r2SCAN+rVV10 gives yttrium tritelluride (space group Cmcm) (wavelength: 633, thickness: 10) a lowest of the three principal plasma energies of 0.62 eV, a second-highest principal plasma energy divided by the highest of 0.96, a reflectivity R(λ = 633 nm) of 64 %, a negative of the ratio of the real to the imaginary part of the permittivity at 633 nm of 1.09, a L* of 73 and a red–green coordinate a* of 17.